Simulation summary

optB88-vdW gives cubic magnesium dioxide ((001) biaxial strain, ε = -4.5%) a strain energy per atom of 40.16 meV per atom and an avg. in-plane stress (+ = tension) of -15.48 GPa.
DFT (PBEsol) gives chalcopyrite zinc germanium diarsenide (space group I4̄2d) ((110) biaxial strain, ε = +2.4%) a strain energy per atom of 11.13 meV per atom and an avg. in-plane stress (+ = tension) of 3.217 GPa.
r2SCAN meta-GGA predicts that B1 Ga1 P2 (space group R3m) ((0001) biaxial strain, ε = +1%) has a strain energy per atom of 2.436 meV per atom and an avg. in-plane stress (+ = tension) of 2.475 GPa.
BEEF-vdW predicts that Pb2 S1 Se2 Sn1 (space group P3̄m1) ((101̄0) biaxial strain, ε = +1%) has a strain energy per atom of 1.395 meV per atom and an avg. in-plane stress (+ = tension) of 0.776 GPa.